CaSn2Ge2 (calcium tin germanide) (P-3m1, trigonal); GGA-PBE; density of states within about 0.2 eV of the Fermi energy: 0.278 states/eV per atom